Calculated properties

At the DFT-r2SCAN level, Sr2Zn15In2 in R-3m shows a plasma frequency of 4.22 eV, a rms Fermi velocity of 7.47 ×10⁵ m/s, a resistivity times mean free path of 22.0 ×10⁻¹⁶ Ω m², a lowest plasma frequency of 4.10 eV, a highest plasma frequency of 4.28 eV and a resistivity times mean free path along best axis of 21.2 ×10⁻¹⁶ Ω m².
According to DFT-HSE06, the (001) face of Ca4N2S in Cmcm (terminated by a half-occupied layer of CaS over Ca, from the bulk band edges) has a surface ionization energy of 2.9 eV.
According to r2SCAN+U, Co2(TeO3)F2 in Pnma has a rms displacement along one axis at 298 K (Co) of 0.078 Å, a rms displacement along one axis at 298 K (Te) of 0.074 Å, a rms displacement along one axis at 298 K (O) of 0.094 Å and a rms displacement along one axis at 298 K (F) of 0.103 Å.
According to DFT-r2SCAN, FePt5Ga2 in Cmmm has a volume of 15 Å³ per atom.